Simulation summary

PBEsol run on Fe5RhPt2 (space group P3m1) finished: unit cell volume = 103.5 Å³, number of formula units Z = 1
HSE06 run on FePtCoNi5 (space group P4/mmm) finished: unit cell volume (8 atoms) = 94.74 Å³
HSEsol run on CaCuP (space group P63/mmc) finished: unit cell volume = 108.0 Å³, number of formula units Z = 2
PBEsol run on Sc8Ag3AuHg2Al2 (space group Cm) finished: unit cell volume (32 atoms) = 629.7 Å³